Calculated properties

Y-Cu-Zn-Ga compound YCu₄ZnGa₂ [R3̄m] | r2SCAN | mean Bader basin volume (Y): 15.9 Å³ | mean Bader basin volume (Cu): 15.2 Å³ | mean Bader basin volume (Zn): 12.1 Å³ | mean Bader basin volume (Ga): 16.4 Å³
zirconium palladium carbide (Zr₂PdC) [Cmcm] | r2SCAN | mean Bader basin volume (Zr): 13.7 Å³ | mean Bader basin volume (Pd): 22.1 Å³ | mean Bader basin volume (C): 14.6 Å³
lithium plutonium chloride (LiPuCl₅) [C2/c] | r²SCAN+U | mean Bader basin volume (Li): 3.8 Å³ | mean Bader basin volume (Pu): 18.2 Å³ | mean Bader basin volume (Cl): 35.5 Å³
In-Sn-Bi compound In₇SnBi₅ [Cm] | r²SCAN+rVV10 | mean Bader basin volume (In): 26.7 Å³ | mean Bader basin volume (Sn): 30.4 Å³ | mean Bader basin volume (Bi): 33.6 Å³
La-Y-Al compound La₁₂YAl₃ [P4/mmm] | r2SCAN | mean Bader basin volume (La): 31.2 Å³ | mean Bader basin volume (Y): 32.5 Å³ | mean Bader basin volume (Al): 36.7 Å³
Rb7O2Br3 [I4/mmm] | r²SCAN+rVV10 | mean Bader basin volume (Rb): 29.2 Å³ | mean Bader basin volume (O): 19.8 Å³ | mean Bader basin volume (Br): 49.6 Å³
nickel bismuth sulfide (Ni₂BiS) [Pmma] | r²SCAN+rVV10 | mean Bader basin volume (Ni): 11.3 Å³ | mean Bader basin volume (Bi): 26.7 Å³ | mean Bader basin volume (S): 20.9 Å³
scandium molybdenum fluoride (ScMoF₆) [Fm3̄m] | r²SCAN+U | mean Bader basin volume (Sc): 8.1 Å³ | mean Bader basin volume (Mo): 12.9 Å³ | mean Bader basin volume (F): 16.3 Å³
C₁₈H₁₆ [C2/c] | r²SCAN+rVV10 | mean Bader basin volume (C): 10.2 Å³ | mean Bader basin volume (H): 6.4 Å³
Y2AgSi2 [P4/mbm] | r2SCAN | mean Bader basin volume (Y): 16.1 Å³ | mean Bader basin volume (Ag): 25.1 Å³ | mean Bader basin volume (Si): 23.6 Å³
Ag-Zn-Ga compound Ag₅ZnGa₂ [Immm] | r2SCAN | mean Bader basin volume (Ag): 18.4 Å³ | mean Bader basin volume (Zn): 13.2 Å³ | mean Bader basin volume (Ga): 16.1 Å³
lanthanum iridium palladium arsenide (La₂IrPd₃As₄) [P4̄m2] | r2SCAN | mean Bader basin volume (La): 21.4 Å³ | mean Bader basin volume (Ir): 21.6 Å³ | mean Bader basin volume (Pd): 18.4 Å³ | mean Bader basin volume (As): 18.7 Å³
La-Pd-Al compound La₄PdAl₁₂ [Im3̄m] | r2SCAN | mean Bader basin volume (La): 22.5 Å³ | mean Bader basin volume (Pd): 30.6 Å³ | mean Bader basin volume (Al): 19.7 Å³
zinc blende BePo [F4̄3m] | r2SCAN | mean Bader basin volume (Be): 3.8 Å³ | mean Bader basin volume (Po): 46.8 Å³
magnesium cadmium sulfide (MgCdS₂) [P3m1] | r2SCAN | mean Bader basin volume (Mg): 6.5 Å³ | mean Bader basin volume (Cd): 20.2 Å³ | mean Bader basin volume (S): 34.7 Å³
manganese oxide (MnO₂) [P4₂/m] | r²SCAN+U | mean Bader basin volume (Mn): 6.7 Å³ | mean Bader basin volume (O): 12.9 Å³